RbNaF2 (space group P4/mmm) by SCAN (remark: doubtful: it includes the strain energy of another functional's geometry) -> energy of mixing ΔE$_{mix}$ (reference states: NaF and RbF, both in space group Fm-3m) 168.1 meV per atom